DFT-r2SCAN predicts that Pt$_3$MnSr$_2$Sb$_4$ (P$\bar{4}$m2) has a sizes of spin moments (with spin-orbit coupling, Mn) of 4.10 μB and a net spin moment (with spin-orbit coupling) of 4.27 μB per formula unit.
DFT-r2SCAN gives SnCrCuS$_4$ (Imma) a sizes of spin moments (with spin-orbit coupling, Cr) of 2.76 μB.
DFT-r2SCAN gives Au$_2$AgMn (Fm$\bar{3}$m) a sizes of spin moments (with spin-orbit coupling, Mn) of 4.30 μB.
DFT-r2SCAN gives Li3Np2PuSe6 (C2/m) a sizes of spin moments (with spin-orbit coupling, Np) of 3.56 μB, a sizes of spin moments (with spin-orbit coupling, Pu) of 4.71 μB and a net spin moment (with spin-orbit coupling) of 12.60 μB per formula unit.
DFT-r2SCAN predicts that AmZn3As3 (P63/mmc) has a sizes of spin moments (with spin-orbit coupling, Am) of 5.94 μB.
r2SCAN+rVV10 gives EuSn2P2 (R-3m) a sizes of spin moments (with spin-orbit coupling, Eu) of 6.76 μB and a net spin moment (with spin-orbit coupling) of 6.99 μB per formula unit.
DFT-r2SCAN gives MnNp3S6 (Cmc21) a sizes of spin moments (with spin-orbit coupling, Mn) of 4.08 μB.
DFT-r2SCAN gives Sn$_4$MnNb (P6$_2$22) a sizes of spin moments (with spin-orbit coupling, Mn) of 3.74 μB and a net spin moment (with spin-orbit coupling) of 3.42 μB per formula unit.
r2SCAN+rVV10 predicts that Ta2MoSe2S4 (P3m1) has a sizes of spin moments (with spin-orbit coupling, Ta) of 0.27 μB and a net spin moment (with spin-orbit coupling) of 1.23 μB per formula unit.
r2SCAN+rVV10 predicts that K3Ce2AcSe6 (C2/m) has a sizes of spin moments (with spin-orbit coupling, Ce) of 1.01 μB.
DFT-r2SCAN predicts that Ag2Cr3TaS8 (Pm) has a sizes of spin moments (with spin-orbit coupling, Cr) of 2.63 μB.
r2SCAN+rVV10 predicts that Np$_3$ScK$_4$Se$_8$ (R$\bar{3}$m) has a sizes of spin moments (with spin-orbit coupling, Np) of 3.59 μB and a net spin moment (with spin-orbit coupling) of 11.63 μB per formula unit.